Calculated properties

AuAgIn4 in P4/mmm
functional: HSEsol
lowest optical phonon at the zone centre (negative if imaginary): 55.77 cm⁻¹

ZrSnSe2S2 in P-4, no. 81, neutral Se antisite on the Sn site (next to 4 Se), 24-site supercell
functional: PBEsol
calculated widest gap near the Fermi level: 0.891 eV
calculated gap between filled and empty levels: 0.891 eV

I-42d CuAlSe2(110)/P4/nmm SnO(001) interface
functional: r2SCAN+rVV10 with HSE06 band edges
valence offset (film less substrate): -0.62 eV
conduction offset (film less substrate): 1.45 eV

TiRh2Al in P4/mmm, no. 123
functional: LDA (VWN)+SOC
density of states within about 0.2 eV of the Fermi level: 0.757 states/eV per atom
mean Fermi velocity: 3.002 10⁵ m/s

Ta2PtTe6 in C2/m, no. 12
functional: r2SCAN+rVV10
remark: metallic, and in good metals electrons carry most of the heat
bulk over shear modulus: 2.57
longitudinal sound speed: 2.55 km/s
transverse sound speed: 1.29 km/s
mean sound speed: 1.44 km/s
Debye temperature: 143 K
minimum lattice thermal conductivity: 0.31 W/(m K)

Tl2UOF5 in I4mm, no. 107
functional: r2SCAN+rVV10
volume: 18.6 Å³ per atom

LiCrCl4 in Imma, at 300 K
functional: r2SCAN+U
cubic forces at classical thermal displacements percent of harmonic: 19
four phonon percent of heat carrying phonons scattering: 11
tunnelling percent of conductivity: 9

(0 0 1) D022-TiGa3 surface, outermost layer 2 Ga, subsurface TiGa
functional: r2SCAN
work function: 4.56 eV

β-barium pentafluoroaluminate, F interstitial, under the most favorable growth conditions for the defect
functional: r2SCAN with HSE06 band edges
formation energy with Fermi level in mid gap: -0.14 eV

PtAu3 in I4/mmm
functional: r2SCAN
states at the Fermi level: 0.28 per eV per atom

open-framework silicon (Si24), -1.6% uniaxial strain parallel to [010]
functional: LDA
lowest optical phonon at the zone centre (negative if imaginary): 52.96 cm⁻¹

ZnAlPSe in R3m, no. 160
functional: r2SCAN shifted to the HSE06 gap
refractive index at long wavelengths: 2.57
electronic permittivity: 6.60
refractive index at 589 nm: 2.72
birefringence at long wavelengths: 0.035
birefringence at 589 nm: 0.041
Abbe number: 14

TiIrCoAl in F-43m, no. 216
functional: SevenNet-l3i5 (machine-learned potential)
formation energy: -0.86 eV per atom

BClBrI in P21/m, no. 11
functional: r2SCAN+D3(BJ)
formation energy: -0.75 eV per atom

Ti2Fe3Sb in P-3m1, no. 164
functional: r2SCAN
formation energy: -0.17 eV per atom

Heusler Ru2NbAl, positive charge carriers (holes)
functional: HSE06+SOC
Seebeck coefficient at 900 K (doping 1e+18 per cm³): -2 μV/K
Seebeck coefficient at 900 K (doping 1e+19 per cm³): 68 μV/K
Seebeck coefficient at 900 K (doping 1e+20 per cm³): 230 μV/K
Seebeck coefficient at 900 K (doping 1e+21 per cm³): 109 μV/K